First-principles data

SnPbSSe [P4/mmm, no. 123]
functional: DFT (LDA)
cell volume: 101.7 Å³
number of formula units Z: 1

Ta4Sr3O12 [Im-3, no. 204]
functional: DFT (r2SCAN)
cell volume: 510.0 Å³
number of atoms in the cell: 38

BiBaO3 [R-3, no. 148]
functional: DFT (r2SCAN)
cell volume (hexagonal axes, Z = 12): 1085 Å³

PtCo2 [P-3m1, no. 164]
functional: PET-OMat-S (machine-learned potential)
cell volume: 38.37 Å³
number of atoms in the cell: 3

Ga3PAs2 [Imm2]
functional: GFN1-xTB (tight binding)
cell volume: 281.5 Å³
number of formula units Z: 2
volume per atom: 23.45 Å³

NbTe [P-6m2, no. 187]
functional: DFT (PBEsol)
cell volume (Z = 1): 41.97 Å³

IrRuW2 [I4/mmm, no. 139]
functional: optB88-vdW
cell volume (Z = 2): 121.1 Å³

HfN [P-6m2, no. 187]
functional: DFT (PBEsol)
cell volume: 23.44 Å³
number of formula units Z: 1

Zn2SSe [P3m1, no. 156]
functional: DFT (PBE)
cell volume: 87.15 Å³
number of formula units Z: 1

NbMnPtAl [F-43m]
functional: DFT (r2SCAN)
cell volume: 248.2 Å³
number of formula units Z: 4

Zr3S4Se2 [Cm, no. 8]
functional: DFT (LDA)
cell volume: 394.5 Å³
number of formula units Z: 2

InSbO4 [Cmcm, no. 63]
functional: hybrid DFT (HSE06)
cell volume (Z = 4): 352.9 Å³

Ga5N3As2 [R3m, no. 160]
functional: r2SCAN+D3(BJ)-ATM
cell volume (hexagonal axes, 30 atoms): 459.6 Å³

Co3Ni [I4/mmm]
functional: EAM (force field)
cell volume (8 atoms): 88.77 Å³
volume per atom: 11.10 Å³

BaFeAs2 [P21/m]
functional: DFT (r2SCAN)
cell volume: 196.6 Å³
number of formula units Z: 2

Co2PdPbO4 [P2/m, no. 10]
functional: DFT (PBEsol)
cell volume: 90.26 Å³
number of atoms in the cell: 8

NbNi2In [P4/mmm]
functional: DFT (r2SCAN)
cell volume (Z = 1): 60.28 Å³

Heusler InZrNi2 [Fm-3m, no. 225]
functional: r2SCAN+rVV10
cell volume: 243.7 Å³
number of formula units Z: 4

MnNi [R-3m, no. 166]
functional: SCAN+rVV10
cell volume (hexagonal axes): 141.2 Å³
number of formula units Z: 6

YbKSiS4 [P21, no. 4]
functional: SCAN
cell volume (Z = 2): 338.7 Å³
volume per atom: 24.19 Å³

Si2ON2 [Cmc21, no. 36]
functional: hybrid DFT (HSE06)
cell volume (20 atoms): 237.8 Å³

C8H18N4O6 [P21/c, no. 14]
functional: r2SCAN+rVV10
cell volume: 586.1 Å³
number of atoms in the cell: 72

monoclinic InSe
functional: PBE+D3(BJ)
cell volume: 207.2 Å³
number of atoms in the cell: 8

HfTi3N4 [C2/m]
functional: GFN1-xTB (tight binding)
cell volume: 149.6 Å³
number of formula units Z: 2
volume per atom: 9.350 Å³

Sn3SiCGe3 [Amm2, no. 38]
functional: hybrid DFT (HSE06)
cell volume: 379.2 Å³
number of formula units Z: 2

InRh4NbMg2 [P4/mmm, no. 123]
functional: DFT (r2SCAN)
cell volume (Z = 1): 123.2 Å³
volume per atom: 15.40 Å³

RbKCsP [P63mc]
functional: DFT (r2SCAN)
cell volume: 325.5 Å³
number of atoms in the cell: 8
volume per atom: 40.69 Å³

α-ZrSi
functional: DFT (PBEsol)
cell volume (8 atoms): 138.3 Å³

C40 NbSi2 [P6222, no. 180]
functional: DFT (PBEsol)
cell volume (9 atoms): 129.6 Å³
volume per atom: 14.40 Å³

BiNa2Cs [Pmmn, no. 59]
functional: r2SCAN+rVV10
cell volume: 318.6 Å³
number of atoms in the cell: 8
volume per atom: 39.83 Å³

ordered Hf2.5Zr0.5CN2 [Cmmm, no. 65]
functional: PET-MAD-S 1.6 (machine-learned potential)
cell volume (24 atoms): 288.7 Å³

TlCrS2O8 [C2/m, no. 12]
functional: r2SCAN+U
cell volume: 340.1 Å³
number of formula units Z: 2
volume per atom: 14.17 Å³